We ran PBEsol on Tl2RuCl2Br4 (C2/m) and found that its volume of the conventional unit cell (Z = 2) is 486.5 Å³ and its volume per atom is 27.03 Å³.
We ran PET-OMat-S (machine-learned potential) on Mg2NbIn (P4/mmm) and found that its volume of the conventional unit cell is 78.87 Å³, its number of formula units Z is 1 and its volume per atom is 19.72 Å³.
When MoCo3 (I4/mmm) is calculated with EAM (force field), the volume of the conventional unit cell (Z = 2) is 98.47 Å³.
We ran PET-OMat-S (machine-learned potential) on B2 RhGa (Pm-3m) and found that its volume of the conventional unit cell (Z = 1) is 28.07 Å³.
We ran PBEsol on CdAs (Pbca) and found that its volume of the conventional unit cell is 371.2 Å³ and its number of formula units Z is 8.
When Mg3TeO6 (R-3) is calculated with r²SCAN, the volume of the conventional unit cell (hexagonal axes) is 661.2 Å³ and the number of formula units Z is 6.
When BaSb2B2O7 (R32) is calculated with PBEsol+D3(BJ), the volume of the conventional unit cell (hexagonal axes, 36 atoms) is 482.1 Å³.
We ran SG4 on LuIn2S4 (Imma) and found that its volume of the conventional unit cell (28 atoms) is 669.6 Å³ and its volume per atom is 23.92 Å³.